Simulation summary

amorphous Ge6Si8Se72S14 (at.%) was studied in r2SCAN with HSE06's shift (remark: a learned potential made the glass), where its index of refraction at 1550 nm equals 2.352.
Within r2SCAN with HSE06's shift, amorphous As5Te78S11Se6 (remark: a learned potential made the glass) is found to have an index of refraction at 1550 nm of 4.480.
Within r2SCAN with HSE06's shift, amorphous Ge24Se60S16 (at.%) (remark: a learned potential made the glass) is found to have an index of refraction at 1550 nm of 2.347.
Within r2SCAN with HSE06's shift, amorphous Ge13Te69Se18 (remark: a learned potential made the glass) is found to have an index of refraction at 1550 nm of 4.301.
amorphous Ge48Sb7Se30Te15 was studied in r2SCAN with HSE06's shift (remark: a learned potential made the glass), where its index of refraction at 1550 nm equals 4.511.
amorphous Ge31Si39Te30 (at.%) was studied in r2SCAN with HSE06's shift (remark: a learned potential made the glass), where its index of refraction at 1550 nm equals 4.400.
Within r2SCAN with HSE06's shift, amorphous Ge5Te10Se85 (at.%) (remark: a learned potential made the glass) is found to have an index of refraction at 1550 nm of 2.780.
amorphous Ge34As30Te22Se14 was studied in r2SCAN with HSE06's shift (remark: a learned potential made the glass), where its index of refraction at 1550 nm equals 4.133.
amorphous Sb40Se36S24 was studied in r2SCAN with HSE06's shift (remark: a learned potential made the glass), where its index of refraction at 1550 nm equals 3.068.
Within r2SCAN with HSE06's shift, amorphous Ge36P13Te51 (at.%) (remark: a learned potential made the glass) is found to have an index of refraction at 1550 nm of 4.474.
amorphous Ge36Sb26Se38 (at.%) was studied in r2SCAN with HSE06's shift (remark: a learned potential made the glass), where its index of refraction at 1550 nm equals 4.232.
Within r2SCAN with HSE06's shift, amorphous Sb39Ge21Se40 (remark: a learned potential made the glass) is found to have an index of refraction at 1550 nm of 4.215.
amorphous Ge45Sb8Se28S19 (at.%) was studied in r2SCAN with HSE06's shift (remark: a learned potential made the glass), where its index of refraction at 1550 nm equals 3.666.
Within r2SCAN with HSE06's shift, amorphous Ag5Ge17Se50S28 (at.%) (remark: a learned potential made the glass) is found to have an index of refraction at 1550 nm of 2.532.
Within r2SCAN with HSE06's shift, amorphous Si10Se76S14 (at.%) (remark: a learned potential made the glass) is found to have an index of refraction at 1550 nm of 2.375.
Within r2SCAN with HSE06's shift, amorphous Ge21Te70Se9 (remark: a learned potential made the glass) is found to have an index of refraction at 1550 nm of 4.238.